crystal & space group & case & functional & result \\
\hline
KNaTiO3 & C2/c & at 300 K & r2SCAN & frequency below which phonons contribute 50% of κL 74 1/cm; frequency below which phonons contribute 90% of κL 437 1/cm \\
K₃Na₂Hf₃Ti₄Te₁₄ & P3̄m1 & double counting: fixed, bands: r2scan, kelvin: 600 & r²SCAN+DMFT at 600 K with a fixed double counting & smaller of the magnetic-ion shares of the valence and conduction band edge states in DMFT, taken as 0 when no gap exists or a wide band sets it 0.00 % \\
TaRuO4 & Cmmm & - & mBEEF & formation enthalpy -2.11 eV/atom \\
FrBaAs & Pnma & - & r²SCAN+rVV10 & EFG tensor eigenvalue Vzz for Fr 10.9 ×10²¹ V/m²; asymmetry parameter of the electric field gradient at Fr 0.81; EFG tensor eigenvalue Vzz for Ba 7.16 ×10²¹ V/m²; asymmetry parameter of the electric field gradient at Ba 0.31; magnitude of e²qQ/h at the Ba site 40.8 MHz; highest Ba NQR frequency 20.7 MHz \\